Computed values

Task: estimate the vdW-DF3-opt2 result for Ru2Ni3Si5 (space group Cmmm, no. 65).
Answer: unit cell volume 237.0 Å³ and number of atoms in the cell 20

Task: estimate the r²SCAN result for NaTl3Mo2O8 (space group P-3m1).
Answer: conventional cell volume 248.6 Å³, number of atoms in the cell 14 and volume per atom 17.76 Å³

Task: estimate the LDA result for D022 TaPd3.
Answer: cell volume V (Z = 2) 116.6 Å³ and volume per atom 14.58 Å³

Task: estimate the PBEsol result for Li3Ag (space group Fm-3m, no. 225).
Answer: unit-cell volume 262.3 Å³ and number of atoms in the cell 16

Task: estimate the r²SCAN result for FeNiPt2 (space group Pmmm, no. 47).
Answer: cell volume 54.12 Å³, number of formula units Z 1 and volume per atom 13.53 Å³

Q: What does PBE give for Li2AgSb (space group F-43m)?
A: The volume of the conventional unit cell (16 atoms) is 294.6 Å³.

Task: estimate the r2SCAN+rVV10 result for EuIn15Te7Se16I (space group P1).
Answer: unit cell volume 1362 Å³ and number of formula units Z 1

Q: What does AM05 give for CaF2-type cobalt disilicide?
A: The unit cell volume (12 atoms) is 149.8 Å³.

Task: estimate the PBEsol result for V3Al2N (space group P4_132, no. 213).
Answer: cell volume V 282.7 Å³ and number of atoms in the cell 24

Task: estimate the PET-OMAD-S (machine-learned potential) result for Ca2Pt2Al (space group Immm, no. 71).
Answer: unit cell volume (Z = 2) 207.5 Å³

Task: estimate the rev-vdW-DF2 result for GaSeF (space group C2/m, no. 12).
Answer: conventional cell volume 232.8 Å³, number of atoms in the cell 12 and volume per atom 19.40 Å³

Q: What does HSE06 give for GdScO2 (space group R-3m, no. 166)?
A: The conventional cell volume (hexagonal axes, Z = 3) is 208.9 Å³.

Q: What does SG4 give for SrSO4 (strontium sulfate) (space group I4_1/amd, no. 141)?
A: The unit cell volume (24 atoms) is 337.4 Å³.

Q: What does r²SCAN give for Pb3ZrTi2O9 (space group Cm, no. 8)?
A: The unit-cell volume is 401.4 Å³, the number of atoms in the cell is 30 and the volume per atom is 13.38 Å³.

Task: estimate the r²SCAN result for HfZrMo2Si2 (space group Pmn21).
Answer: volume of the unit cell (12 atoms) 199.8 Å³

Task: estimate the r²SCAN result for Sr2CaSbCl3 (space group P4/mmm, no. 123).
Answer: unit cell volume 236.9 Å³, number of atoms in the cell 7 and volume per atom 33.84 Å³

Q: What does WC give for defect chalcopyrite ZnGa2Te4 (space group I-4)?
A: The unit cell volume is 412.7 Å³, the number of formula units Z is 2 and the volume per atom is 29.48 Å³.

Task: estimate the r²SCAN result for NdTmS3 (space group P21/m).
Answer: cell volume V 908.4 Å³ and number of formula units Z 8

Q: What does PET-MAD-S 1.6 (machine-learned potential) give for B3 hafnium nitride?
A: The conventional cell volume (Z = 4) is 117.2 Å³.

Q: What does r²SCAN give for LaTa2O5N (space group P1)?
A: The conventional cell volume (Z = 4) is 472.0 Å³.

Task: estimate the r²SCAN result for AmPt (space group Cmcm, no. 63).
Answer: unit cell volume 188.6 Å³ and number of formula units Z 4

Q: What does r²SCAN give for Ca8AgAu3 (space group P422)?
A: The cell volume V is 358.0 Å³ and the number of formula units Z is 1.

Task: estimate the HSE06 result for NbMo4PtAl2 (space group Pm, no. 6).
Answer: cell volume V 122.7 Å³ and number of atoms in the cell 8

Q: What does PBEsol give for SrZnSb2 (space group I4/mmm, no. 139)?
A: The volume of the conventional unit cell is 426.7 Å³ and the number of formula units Z is 4.